According to DFT (r2SCAN), Pb3Ga4O14P2 (P321) has a cell volume (Z = 1) of 305.4 Å³ and a volume per atom of 13.28 Å³.